Calculated properties

Calculations on Ba2AgAuPb12 (I4/mmm) with GGA-PBEsol yield a cell volume V of 1039 Å³ and a number of formula units Z of 2. With r²SCAN, we obtain for rhombohedral SiAs3 (R-3m, no. 166) a unit cell volume (hexagonal axes, 24 atoms) of 625.9 Å³. With r²SCAN, we obtain for YbMo6Se8 (R-3) a unit cell volume (hexagonal axes, 45 atoms) of 936.9 Å³. With HISS, we obtain for tetragonal Hf4Zr (I4/m, no. 87) a volume of the conventional unit cell of 232.4 Å³ and a number of formula units Z of 2. Calculations on rhombohedral CaIrCuZn (R3m, no. 160) with MACE-MPA-0 (machine-learned potential) yield a volume of the conventional unit cell (hexagonal axes, 12 atoms) of 241.7 Å³. With HSE, we obtain for rhombohedral Rh4Ir (R-3m, no. 166) a unit cell volume (hexagonal axes, 15 atoms) of 203.8 Å³ and a volume per atom of 13.59 Å³. With r²SCAN, we obtain for tetragonal MnFeGa2 (P4/mmm, no. 123) a cell volume V of 53.72 Å³, a number of atoms in the cell of 4 and a volume per atom of 13.43 Å³. With r²SCAN, we obtain for monoclinic Ca5Au2 (C2/c, no. 15) a cell volume (Z = 4) of 890.9 Å³. With r²SCAN+U, we obtain for rhombohedral Ba2InMoO6 (R-3m, no. 166) a unit-cell volume (hexagonal axes, Z = 6) of 894.0 Å³. Calculations on tetragonal HfO2 with r²SCAN yield a cell volume V (6 atoms) of 65.50 Å³. Calculations on arsenopyrite (FeAsS) with WC yield a volume of the unit cell (12 atoms) of 170.1 Å³ and a volume per atom of 14.17 Å³. With rev-vdW-DF2, we obtain for cyclododecasulfur (S) a conventional cell volume of 606.1 Å³ and a number of atoms in the cell of 24. With r²SCAN, we obtain for orthorhombic ordered KLi2P0.5Sb0.5 (Pmm2, no. 25) a unit cell volume of 197.2 Å³ and a number of atoms in the cell of 8. Calculations on orthorhombic PbCdSn2Te4 (Pmmm, no. 47) with GGA-PBEsol yield a unit cell volume (Z = 1) of 244.8 Å³ and a volume per atom of 30.59 Å³. With r²SCAN+rVV10, we obtain for orthorhombic TlTe2 (Pnnm, no. 58) a unit cell volume of 226.4 Å³ and a number of atoms in the cell of 6. Calculations on tetragonal CaNiN (P42/mmc, no. 131) with HSE12s yield a cell volume of 87.28 Å³, a number of atoms in the cell of 6 and a volume per atom of 14.55 Å³. Calculations on orthorhombic Ag2SnTe2S (Cmc21, no. 36) with r²SCAN yield a cell volume V of 724.3 Å³ and a number of atoms in the cell of 24. Calculations on tetragonal Rh3Sb (I4/mmm, no. 139) with MS-PBEl yield a unit cell volume (Z = 2) of 120.4 Å³. With r²SCAN+rVV10, we obtain for orthorhombic Zn2AuAlTe4 (Pmn21, no. 31) a conventional cell volume (Z = 2) of 462.4 Å³. Calculations on orthorhombic BaCu2O3 (Cmmm, no. 65) with r²SCAN yield a unit cell volume (12 atoms) of 179.3 Å³. With r²SCAN, we obtain for A15 Fe a unit-cell volume of 95.94 Å³ and a number of atoms in the cell of 8. Calculations on hexagonal NiO2 (P63mc, no. 186) with r²SCAN+D3(BJ) yield a unit cell volume (6 atoms) of 58.53 Å³ and a volume per atom of 9.754 Å³. With r²SCAN, we obtain for orthorhombic SmCoGa2 (Cmmm, no. 65) a volume of the unit cell of 297.3 Å³, a number of atoms in the cell of 16 and a volume per atom of 18.58 Å³. With SevenNet-0 (machine-learned potential), we obtain for trigonal HfW3Mo2N6 (P-3m1, no. 164) a volume of the unit cell of 125.7 Å³ and a number of formula units Z of 1. With r²SCAN, we obtain for monoclinic BiFeS (P21/c, no. 14) a cell volume V (12 atoms) of 242.0 Å³ and a volume per atom of 20.17 Å³. With GGA-PBEsol, we obtain for tetragonal V2FePd5 (P-4m2, no. 115) (remark: doubtful) a conventional cell volume (8 atoms) of 109.6 Å³. With r²SCAN, we obtain for Ga2Al2B3Sb7 (R3m) a cell volume (hexagonal axes) of 1023 Å³, a number of formula units Z of 3 and a volume per atom of 24.35 Å³. Calculations on rhombohedral CaTi4CN4 (R-3m, no. 166) with r²SCAN yield a volume of the unit cell (hexagonal axes, 30 atoms) of 310.8 Å³. With HISS, we obtain for hexagonal AgHF2 (P63/mmc, no. 194) a unit cell volume of 115.6 Å³ and a number of atoms in the cell of 8. Calculations on 2H-VSe2 (P63/mmc) with rVV10 yield a unit-cell volume of 125.4 Å³ and a number of atoms in the cell of 6. Calculations on cubic NiPt (Pm-3m, no. 221) with GGA-PBE yield a volume of the conventional unit cell (Z = 1) of 26.56 Å³ and a volume per atom of 13.28 Å³. With GGA-PBEsol, we obtain for tetragonal AuCu4Mg4 (I4/mmm, no. 139) a unit cell volume of 272.9 Å³ and a number of atoms in the cell of 18.